Calculated properties

We ran r2SCAN+rVV10 on Pca21 HfO2(210) on I41/amd Mo2N(101), which rearranged (remark: an idealized interface; this method failed its lab check) and found that its inverse interfacial capacitance density in the optical limit is 0.0 m²/F and its excess equivalent oxide thickness Δteq at fixed ionic positions is 0.0 Å.
We ran r2SCAN+rVV10 on the Si2CN4(100)/Pd(111) interface (remark: an idealized interface; this method failed its lab check) and found that its inverse interfacial capacitance density in the optical limit is -4.0 m²/F and its excess equivalent oxide thickness Δteq at fixed ionic positions is -1.4 Å.